First-principles data

DySb$_{3}$Se$_{6}$ [P2$_{1}$/m] by r²SCAN+rVV10 (remark: 4f moments left out) => magnetic moment 0.00 μB/atom
Sr2LaPd4Ge4 [Immm] by r²SCAN => small-sphere absorption in water over the 400–700 nm range 27 μm²/μm³, small-sphere absorption in water over the 700–1350 nm range 7.9 μm²/μm³
SrTiRhP$_{2}$ [I$\bar{4}$m2] by r²SCAN => absorptive part of the interband relative permittivity at 0.5 eV 16, absorptive part of the interband relative permittivity at 0.75 eV 21, absorptive part of the interband relative permittivity at 1 eV 18, absorptive part of the interband relative permittivity at 1.25 eV 14, absorptive part of the interband relative permittivity at 1.5 eV 13, absorptive part of the interband relative permittivity at 2 eV 9.6
Sn(100)/SrO-terminated cubic perovskite-type SrTiO$_{3}$(001) stack by r²SCAN+rVV10 with HSE06 band edges => n-SBH 0.68 eV
BaPd(010) [Cmcm], Ba-terminated, with Pd beneath by r²SCAN => surface energy σ 0.33 J m-2
Mn$_{5}$Co [Cmmm] by r²SCAN => electronic DOS at the Fermi energy 0.66 per eV per atom
Cs4ZnO3 [P21/c] by r²SCAN+rVV10 shifted to the HSE06 gap => b-axis refractive index at 589 nm 1.90, principal index of refraction at λ = 589 nm with vibration direction 56° from c 1.92, index of refraction at 589 nm along a principal axis tilted 31° from a 1.97
Ta$_{3}$V$_{8}$W [P3m1] by r²SCAN => mean Bader charge on tantalum atoms 0.32 e, mean Bader charge on vanadium atoms 0.00 e, mean Bader charge on tungsten atoms -0.95 e
ordered Hf$_{0.5}$Ti$_{0.5}$Ru(103) [P4/mmm] by r²SCAN => surface energy σ 2.82 J m-2
Ir3Co5 [I4/mmm], neutral Co-on-Ir antisite (next to 8 Co and 4 Ir), 32-atom cell, Ir-rich by r²SCAN+rVV10 => E$_{form}$ -0.46 eV
AuRhSe$_{2}$ [R$\bar{3}$m] by r²SCAN => shear modulus μ 27.2 GPa, Young's modulus 74.6 GPa, Poisson ratio (ν) 0.37, crystallographic density D$_{x}$ 8.65 g/cm^3, bulk modulus 86.3 GPa, universal anisotropy index A^U 2.8
PtSnS$_{4}$ [P2/m] by HSE06 with spin–orbit coupling => intrinsic Seebeck coefficient at 900 K -154 μV/K
Sr$_{2}$BiV$_{3}$O$_{11}$ [P$\bar{1}$], n-type conduction by r²SCAN with spin–orbit coupling (remark: The electrons are so heavy that they may hop rather than move in bands, which the calculation assumes) => Seebeck coefficient S at T = 300 K and doping concentration 1e+18 cm⁻³ -724 μV/K, Seebeck coefficient S at T = 300 K and doping concentration 1e+19 cm⁻³ -526 μV/K, Seebeck coefficient S at T = 300 K and doping concentration 1e+20 cm⁻³ -328 μV/K, Seebeck coefficient S at T = 300 K and doping concentration 1e+21 cm⁻³ -132 μV/K
AgBi$_{2}$CuO$_{2}$S$_{2}$ [P$\bar{4}$m2] by r²SCAN => powder SHG coefficient 7.88 pm/V, d$_{max}$ for E(2ω) ∥ E(ω) 10.8 pm/V, Miller's ratio 0.010 pm/V
Sc$_{4}$Ni$_{2}$In$_{3}$Si [Pm] by r²SCAN => E$_{f}$ -0.57 eV per atom
IrSbS [Pca2$_{1}$], n-type conduction by HSE06 with spin–orbit coupling => Seebeck coefficient S at T = 600 K and doping concentration 1e+18 cm⁻³ -532 μV/K, Seebeck coefficient S at T = 600 K and doping concentration 1e+19 cm⁻³ -336 μV/K, Seebeck coefficient S at T = 600 K and doping concentration 1e+20 cm⁻³ -156 μV/K, Seebeck coefficient S at T = 600 K and doping concentration 1e+21 cm⁻³ -77 μV/K
HfNI/Mo$_{0.5}$W$_{0.5}$Se$_{2}$ bilayer by r²SCAN+rVV10 with HSE06 band edges (remark: this method failed a lab check: barrier for holes) => valence band lineup (Mo$_{0.5}$W$_{0.5}$Se$_{2}$ measured from HfNI) -0.194 eV
MnFe$_{2}$Se$_{4}$ [C2/m] by HSE06 => calculated minimum vertical gap between the valence and conduction bands 0.65 eV
Zr$_{4}$AuC$_{2}$P [P$\bar{6}$m2] by r²SCAN => mean Bader basin volume V$_{Bader}$ of Zr 13.0 Å3, mean Bader basin volume V$_{Bader}$ of Au 27.0 Å3, mean Bader basin volume V$_{Bader}$ of C 15.3 Å3, mean Bader basin volume V$_{Bader}$ of P 21.8 Å3
ordered Mg$_{0.75}$Hg$_{0.25}$O [Cmmm], oxygen interstitial, in equilibrium with the phases into which the crystal would decompose by r²SCAN with HSE06 band edges (remark: further charges may be stable) => E$_{form}$ (E$_{F}$ at midgap) 2.09 eV
K$_{3}$AuH$_{2}$ [P2$_{1}$/m] by r²SCAN+rVV10 => energy above hull (E$_{hull}$) 87 meV per atom, cohesive energy per atom 2.09 eV per atom, crystallographic density D$_{x}$ 3.32 g/cm^3, DFT+SOC formation energy -0.188 eV per atom
Ca$_{4}$YScTe$_{6}$ [C2/m] by r²SCAN => crystallographic density D$_{x}$ 4.832 g/cm^3, average nearest-neighbor distance ⟨d$_{NN}$⟩ 3.069 angstrom, lattice parameter a 7.629 angstrom, lattice constant b 13.29 angstrom, cell length c 7.629 angstrom, conventional unit cell angle β 109.7 °
Sc$_{2}$AgSi$_{2}$ [P4/mbm] by PBEsol => frequency of the lowest Γ-point optical mode (negative values denote imaginary frequencies) 79.57 cm^-1, phonon-limited basal-plane resistivity at 300 K 28.88 μΩ-cm, c-axis resistivity due to electron-phonon scattering at 300 K 32.93 μΩ-cm, EPC constant λ 0.342, conduction-electron mean free path at 300 K 5.634 nm
C$_{13}$H$_{14}$ClN$_{3}$O$_{3}$Pt [P$\bar{1}$] by r²SCAN+rVV10 => mean Bader basin volume V$_{Bader}$ of N 10.7 Å3, mean Bader basin volume V$_{Bader}$ of H 5.7 Å3, mean Bader basin volume V$_{Bader}$ of Pt 21.0 Å3, mean Bader basin volume V$_{Bader}$ of C 9.6 Å3, mean Bader basin volume V$_{Bader}$ of O 16.1 Å3, mean Bader basin volume V$_{Bader}$ of Cl 29.9 Å3